At the r²SCAN+rVV10 level, W₂V₅Ti (I4/mmm) shows a unit cell volume (Z = 2) of 226.9 Å³ and a volume per atom of 14.18 Å³.
According to r²SCAN+rVV10, AgNa₃O₂ (Ibam) has a unit cell volume of 341.5 Å³, a number of formula units Z of 4 and a volume per atom of 14.23 Å³.
According to PBEsol, PtNaO₆I (P312) has a volume of the unit cell of 119.7 Å³, a number of atoms in the cell of 9 and a volume per atom of 13.30 Å³.
According to r²SCAN, KCO (I4/mmm) has a cell volume V (12 atoms) of 194.2 Å³.
At the r²SCAN+U level, NiMgGeO₄ (Imma) shows a unit cell volume of 280.0 Å³ and a number of atoms in the cell of 28.
According to MACE-MPA-0 (machine-learned potential), Al₆Ni (P1̄) has a unit cell volume (7 atoms) of 108.6 Å³.
At the r²SCAN level, Nb (Im-3m) shows a cell volume (2 atoms) of 36.01 Å³.
At the r²SCAN level, HfMnSi (Cmcm) (remark: doubtful) shows a unit cell volume of 183.4 Å³ and a number of formula units Z of 4.
According to PBEsol, HgZnSnSe2S2 (C2) has a volume of the unit cell (14 atoms) of 353.5 Å³.
According to optPBE-vdW, AuMgSrGe₂ (I4̄m2) has a conventional cell volume (10 atoms) of 224.6 Å³ and a volume per atom of 22.46 Å³.
According to r²SCAN, Sc₂Mg₃O₆ (R3m) has a unit cell volume (hexagonal axes) of 400.3 Å³, a number of formula units Z of 3 and a volume per atom of 12.13 Å³.
According to MACE-MPA-0 (machine-learned potential), Mn (Im3̄m) (remark: not the ground state) has a volume of the conventional unit cell (2 atoms) of 21.98 Å³ and a volume per atom of 10.99 Å³.
According to MACE-MPA-0 (machine-learned potential), Ni₉MoAs₂ (P4/mmm) has a cell volume (Z = 1) of 141.3 Å³.
At the r²SCAN+rVV10 level, Al₄Sc₂C₃O₃ (P6̄m2) shows a volume of the conventional unit cell (12 atoms) of 132.2 Å³.
According to r²SCANh, BiLiO₂ (Ibam) has a cell volume of 468.2 Å³ and a number of atoms in the cell of 32.
According to PBE, Sn₂PbBaO₆ (I4̄2m) has a volume of the unit cell (Z = 2) of 287.4 Å³.
At the HSE06 level, Fe₂Ca₃O₅ (Immm) shows a unit cell volume (20 atoms) of 256.7 Å³.
According to PBE, Al2GaP2As (P3m1) has a conventional cell volume of 130.5 Å³ and a number of atoms in the cell of 6.
At the PBEsol level, Sc₂MgTe₄ (Ama2) shows a cell volume V (Z = 4) of 986.5 Å³.
At the r²SCAN+U level, MnMgBi₂O₆ (R3) shows a volume of the conventional unit cell (hexagonal axes) of 358.8 Å³ and a number of formula units Z of 3.
At the r²SCAN level, Ga₂₇As₂₅N₂ (P1) shows a unit-cell volume (54 atoms) of 1171 Å³.
At the r²SCAN level, LiS8 (C2) shows a volume of the conventional unit cell of 394.7 Å³ and a number of atoms in the cell of 18.
At the PBEsol level, MnFrP (P4/nmm) shows a unit cell volume (6 atoms) of 191.4 Å³.
According to PET-MAD-S 1.6 (machine-learned potential), ZnHgCa₂Te₄ (R3m) has a unit cell volume (hexagonal axes, 24 atoms) of 904.4 Å³.
According to r²SCAN, Zr (Fm3̄m) has a unit cell volume (4 atoms) of 93.20 Å³.
According to r²SCAN+rVV10, Cs₆Te₂Se (Immm) has a unit cell volume of 983.5 Å³ and a number of atoms in the cell of 18.
At the HSEsol level, hcp Au shows a cell volume V (2 atoms) of 34.04 Å³ and a volume per atom of 17.02 Å³.
According to r²SCAN, AuCs (P6₃/mmc) has a conventional cell volume of 162.0 Å³, a number of atoms in the cell of 4 and a volume per atom of 40.49 Å³.
According to r²SCAN, Sn₃Ir₂RhTh₃ (P3m1) has a unit cell volume (Z = 1) of 229.1 Å³.
At the r²SCAN level, Fe₄NbV (F4̄3m) shows a unit cell volume of 314.3 Å³ and a number of atoms in the cell of 24.
According to r²SCAN, NaK₃O₂ (P4̄m2) has a cell volume (6 atoms) of 118.9 Å³.
At the r²SCAN+rVV10 level, Rb2Tb2NpS6 (C2/m) shows a unit cell volume of 647.9 Å³ and a number of formula units Z of 2.